Task: estimate the r2SCAN result for Fe<sub>6</sub>Al<sub>2</sub>B (#189).
Answer: magnetization 1.63 T and degree of spin polarisation at the Fermi energy -67 %

Q: What does r2SCAN+rVV10 give for Cu2PuCl8 (P-1)?
A: The magnetization is 0.086 T.

Task: estimate the r2SCAN result for Sc<sub>3</sub>ZrTi (#38).
Answer: magnetization 0.015 T and degree of spin polarisation at the Fermi energy 41 %

Task: estimate the r2SCAN+rVV10 result for CuSeO4·5H2O (P-1).
Answer: magnetization 0.064 T

Q: What does r2SCAN give for CrMn6Co5 (Cmmm)?
A: The magnetization is 1.75 T and the degree of spin polarisation at the Fermi energy is 78 %.

Q: What does r2SCAN+rVV10 give for Tl2HgNpCl6 (R3)?
A: The magnetization is 0.099 T.

Task: estimate the r2SCAN+U result for NaBa<sub>4</sub>Pu<sub>3</sub>O<sub>12</sub> (#12).
Answer: magnetization 0.11 T

Task: estimate the r2SCAN+rVV10 result for Cs3EuP2S8 (P2_1).
Answer: magnetization 0.17 T and degree of spin polarisation at the Fermi energy 86 %

Q: What does r2SCAN give for Fr<sub>4</sub>RbHg<sub>3</sub>F<sub>12</sub> (#229)?
A: The magnetization is 0.028 T and the degree of spin polarisation at the Fermi energy is -98 %.

Q: What does r2SCAN give for Ta<sub>7</sub>Fe<sub>3</sub>B<sub>8</sub> (#191)?
A: The magnetization is 0.12 T and the degree of spin polarisation at the Fermi energy is -13 %.

Task: estimate the r2SCAN+U result for Ag<sub>2</sub>Co<sub>3</sub>F<sub>8</sub> (#12).
Answer: magnetization 0.58 T

Q: What does r2SCAN give for Ta<sub>2</sub>Cr<sub>3</sub>Cu (#194)?
A: The magnetization is 0.034 T and the degree of spin polarisation at the Fermi energy is -1 %.

Q: What does r2SCAN+U give for KTl<sub>2</sub>V<sub>3</sub>F<sub>12</sub> (#166)?
A: The magnetization is 0.25 T.

Q: What does r2SCAN give for Ba<sub>2</sub>RhPd<sub>4</sub>Sb<sub>3</sub> (#115)?
A: The magnetization is 0.055 T and the degree of spin polarisation at the Fermi energy is -21 %.

Q: What does r2SCAN give for Ni<sub>5</sub>Pt<sub>6</sub>P (#71)?
A: The magnetization is 0.42 T and the degree of spin polarisation at the Fermi energy is -54 %.

Task: estimate the r2SCAN result for MnAmOTe<sub>2</sub> (#12).
Answer: magnetization 1.05 T and degree of spin polarisation at the Fermi energy 92 %

Q: What does r2SCAN give for Ba2Cu (C2/m)?
A: The magnetization is 0.015 T and the degree of spin polarisation at the Fermi energy is 10 %.

Task: estimate the r2SCAN+rVV10 result for C26H36NiO4P2 (P-1).
Answer: magnetization 0.037 T

Q: What does r2SCAN give for Ca3Ni8Ga (R3m)?
A: The magnetization is 0.084 T and the degree of spin polarisation at the Fermi energy is -17 %.

Task: estimate the r2SCAN result for Ti<sub>2</sub>FeCoPt<sub>2</sub>Al<sub>2</sub> (#115).
Answer: magnetization 0.022 T and degree of spin polarisation at the Fermi energy 14 %

Task: estimate the r2SCAN result for SnNb<sub>2</sub>F<sub>11</sub> (#72).
Answer: magnetization 0.055 T and degree of spin polarisation at the Fermi energy 100 %

Task: estimate the r2SCAN+U result for K9Fe2O7 (P213).
Answer: magnetization 0.32 T

Task: estimate the r2SCAN result for Pu3SnC (Pm-3m).
Answer: magnetization 1.57 T and degree of spin polarisation at the Fermi energy 94 %

Task: estimate the r2SCAN result for CeHgSbO (#129).
Answer: magnetization 0.13 T

Q: What does r2SCAN+U give for MnOF (#92)?
A: The magnetization is 1.44 T.

Task: estimate the r2SCAN result for Ra<sub>2</sub>AgF<sub>6</sub> (#64).
Answer: magnetization 0.075 T

Q: What does r2SCAN+U give for gillespite II (BaFeSi<sub>4</sub>O<sub>10</sub>)?
A: The magnetization is 0.21 T.

Task: estimate the r2SCAN result for Fe<sub>2</sub>CoPd<sub>3</sub> (#65).
Answer: magnetization 1.37 T and degree of spin polarisation at the Fermi energy -63 %

Task: estimate the r2SCAN+U result for BaU<sub>4</sub>O<sub>10</sub> (#139).
Answer: magnetization 0.33 T and degree of spin polarisation at the Fermi energy 100 %

Q: What does r2SCAN give for ScZrAl2 (Pmma)?
A: The magnetization is 0.038 T and the degree of spin polarisation at the Fermi energy is 11 %.

Task: estimate the r2SCAN result for VCo<sub>7</sub> (#187).
Answer: magnetization 1.21 T and degree of spin polarisation at the Fermi energy -59 %

Q: What does r2SCAN+rVV10 give for C8H8Cl2CoN2S2 (C2/c)?
A: The magnetization is 0.12 T.